r2SCAN run on La6AgIn5 (Cmmm) finished: heat of formation = -0.57 eV atom⁻¹
r2SCAN run on Zn2InAsSe2 (P3m1) finished: high-frequency dielectric constant ε_∞ (r2SCAN) = 8.06
r2SCAN run on (010) TiNb2Mo3 surface (Cmm2), t_film = 4.5 Å finished: E_vac − E_F = 4.51 eV
r2SCAN shifted to the HSE06 gap run on Cs2Be3Se4 (Ibam) finished: optical absorption edge at 1 μm⁻¹ (direct transitions only) = 4.31 eV, calculated blueshift of the absorption onset from the bandgap = 0.78 eV, optical absorption edge at 10 μm⁻¹ (direct transitions only) = 5.03 eV, α_direct at λ = 589 nm = 0.00 per μm, ideal PCE at 0.5 μm absorber thickness (direct transitions only) = 0.0 %
r2SCAN run on MnInCr4S8 (F-43m) finished: K_0 = 83 GPa
r2SCAN run on BaAl2Sb2O7 (R32) finished: occupation n_5p per Sb atom = 1.6, mean energy of the filled antimony 5p states measured from the valence band edge = -3.05 eV, occupation n_2p per O atom = 5.2, mean energy of the filled oxygen 2p states measured from the valence band edge = -2.48 eV
HSE06 run on Rh3B (Cmcm) finished: calculated electronic band gap = 0.00 eV
r2SCAN run on Ba3Al(BO3)3 (R-3), evaluated at temperature T = 300 K finished: median mean free path Λ of thermal energy carriers = 50 nm, v_median of heat-carrying phonons = 3.0 km s⁻¹, median lifetime of heat-carrying phonons = 14 ps
HSE06+D3 run on CaPO3F·2H2O (P-1) finished: heat of formation = -2.06 eV atom⁻¹
r2SCAN+U run on (101) dicalcium manganate surface (I4/mmm), terminated by a half-occupied layer of O over Ca finished: occupied surface-state energy referenced to the valence band top = 0.48 eV, mean in-plane tensile surface stress = -0.2 N/m
r2SCAN run on potassium neodymium double tungstate (C2/m), evaluated at temperature T = 600 K finished: cutoff frequency for 50% of the phonon heat transport in 100 nm grains = 52 1/cm, cutoff frequency for 90% of the phonon heat transport in 100 nm grains = 412 1/cm
r2SCAN run on LiRhS4 (P2_1/c), evaluated at temperature T = 300 K finished: cutoff frequency for 50% of the phonon heat transport in 100 nm grains = 106 1/cm, cutoff frequency for 90% of the phonon heat transport in 100 nm grains = 200 1/cm